| crystal | symmetry | functional | computed change of the functional's gap to the half-Heusler form [eV] | change of volume to the half-Heusler form [%] |
|---|---|---|---|---|
| NaCaAs | P4/nmm | the relaxation of a second structure type (r2SCAN) | 0.64 | 12.5 |